DFT results

r²SCAN gives Li6Zn9N8 (space group Imm2) a volume of the unit cell of 464.1 Å³ and a number of atoms in the cell of 46. r²SCAN gives CsZnSbBrCl5 (space group P1) a volume of the unit cell of 309.9 Å³ and a number of atoms in the cell of 9. r²SCAN predicts that MgCuZn3 (space group Cm) has a cell volume of 2204 Å³ and a number of formula units Z of 30. GFN1-xTB (tight binding) gives Ga2AlP3 (space group I-4m2) a unit cell volume (Z = 2) of 265.4 Å³ and a volume per atom of 22.11 Å³. r²SCAN predicts that Au3Ga (space group Imm2) has a unit-cell volume of 139.2 Å³, a number of formula units Z of 2 and a volume per atom of 17.40 Å³. PET-OMat-S+D3(BJ) (machine-learned potential) predicts that HfZrS2Se2 (space group P2/m) has a unit-cell volume of 138.4 Å³ and a number of formula units Z of 1. GGA-PBEsol gives SrGaSb (space group R3) a cell volume (hexagonal axes) of 1075 Å³ and a number of atoms in the cell of 36. MACE-MPA-0 (machine-learned potential) predicts that Mg2YNbO6 (space group Cc) has a unit cell volume (Z = 4) of 542.6 Å³ and a volume per atom of 13.57 Å³. r²SCAN gives Ac2Be2O5 (space group C2/c) a volume of the unit cell of 442.4 Å³ and a number of formula units Z of 4. r²SCAN predicts that KBa7Sr7Gd(O2)16 (space group P1) has a unit cell volume (Z = 1) of 747.4 Å³. r²SCAN predicts that GdP7 (space group P21/c) has a unit cell volume (32 atoms) of 621.4 Å³ and a volume per atom of 19.42 Å³. MACE-MPA-0 (machine-learned potential) predicts that Re3Pb (space group P4mm) has a unit cell volume (4 atoms) of 71.11 Å³ and a volume per atom of 17.78 Å³. r²SCAN+D3(BJ)-ATM predicts that AgGa5S4Se4 (space group P-42m) has a unit cell volume (14 atoms) of 323.3 Å³ and a volume per atom of 23.09 Å³. MS0 predicts that CuAl5 (space group P-3m1) has a unit cell volume of 91.85 Å³ and a number of formula units Z of 1. r²SCAN+U predicts that Fe7V3O16 (space group Cm) has a cell volume of 557.4 Å³, a number of formula units Z of 2 and a volume per atom of 10.72 Å³. PET-OMat-S (machine-learned potential) predicts that antifluorite Li2Se (space group Fm-3m) has a unit-cell volume (12 atoms) of 215.9 Å³.